Computed values

According to r²SCAN, cadmium mercury zinc selenide (CdHg2Zn3Se6) [P3m1] (remark: doubtful: the gap is so narrow that the bands may be inverted) has an electron effective mass of 0.05 m0.

At the r²SCAN level, magnesium cadmium mercury sulfide (Mg2CdHg4S7) [R3m] shows an electron effective mass of 0.09 m0.